PET-OMat-S (machine-learned potential) gives CdMnSSe (R3m, No. 160) (remark: not the ground state) a unit cell volume (hexagonal axes, 12 atoms) of 247.0 Å³. GGA-PBEsol predicts that Ta4CuGa (I422, No. 97) has a unit cell volume of 192.9 Å³ and a number of formula units Z of 2. GGA-PBEsol gives ZnSnS3 (R-3, No. 148) a unit cell volume (hexagonal axes, Z = 6) of 637.6 Å³. SevenNet-0 (machine-learned potential) predicts that Zn2SnO4 (Cmmm, No. 65) has a unit cell volume (14 atoms) of 171.4 Å³. MS0 predicts that CsBi2F7 (Cmmm, No. 65) has a unit cell volume of 394.9 Å³, a number of atoms in the cell of 20 and a volume per atom of 19.74 Å³. r²SCAN gives KP4N7 (Pnma) a unit cell volume (48 atoms) of 565.0 Å³ and a volume per atom of 11.77 Å³. r²SCAN gives AgPdO2 (Pmmm, No. 47) a unit cell volume (Z = 1) of 54.50 Å³ and a volume per atom of 13.62 Å³. GGA-PBEsol predicts that Sr2ZnN2 (I4/mmm, No. 139) has a unit cell volume of 185.0 Å³ and a number of formula units Z of 2. mBEEF predicts that Mn3Ge (Pm-3m, No. 221) (remark: doubtful) has a unit cell volume (Z = 1) of 48.76 Å³ and a volume per atom of 12.19 Å³. r²SCAN+rVV10 gives C10H12ClNO2 (P-1, No. 2) a unit cell volume (52 atoms) of 484.6 Å³ and a volume per atom of 9.320 Å³. r²SCAN gives Pd3Au (I4/mmm, No. 139) a unit cell volume (Z = 2) of 124.4 Å³. HSE06 predicts that YAl2S3 (P-3m1, No. 164) has a unit cell volume of 106.1 Å³ and a number of formula units Z of 1. MACE-MPA-0 (machine-learned potential) gives Bi2ScFeO6 (Cm) a unit cell volume of 292.4 Å³ and a number of formula units Z of 2. GGA-PBEsol gives Mg2Cd3Se2S3 (Cm, No. 8) a unit cell volume of 502.7 Å³ and a number of atoms in the cell of 20. MEAM (force field) gives Fe3Co2Ni (P4/mmm, No. 123) a unit cell volume (Z = 1) of 69.66 Å³ and a volume per atom of 11.61 Å³. r²SCAN predicts that Pa2BeSi3 (Pmm2, No. 25) has a unit cell volume of 106.8 Å³ and a number of atoms in the cell of 6. r²SCAN gives YNiPdIn (F-43m, No. 216) a unit cell volume of 290.1 Å³ and a number of atoms in the cell of 16. r²SCAN gives Sc3B4S (P-6m2, No. 187) a unit cell volume (Z = 1) of 94.40 Å³ and a volume per atom of 11.80 Å³. PBE+U predicts that Ti2Fe4O9 (Cc, No. 9) has a unit cell volume (Z = 4) of 645.0 Å³. PET-OMat-S (machine-learned potential) gives α-quartz SiO2 a unit cell volume (9 atoms) of 119.7 Å³. r²SCAN predicts that Au3Ag3Al2 (P-62m, No. 189) has a unit cell volume of 135.1 Å³ and a number of formula units Z of 1. LDA predicts that Ba2AsTaO6 (Fm-3m, No. 225) has a unit cell volume (40 atoms) of 549.4 Å³. r²SCAN+rVV10 gives LiPdPaTe3 (P2_1/m, No. 11) a unit cell volume (12 atoms) of 308.8 Å³. r²SCAN predicts that MgH4O2Br2 (C2/m, No. 12) has a unit cell volume of 286.9 Å³, a number of formula units Z of 2 and a volume per atom of 15.94 Å³.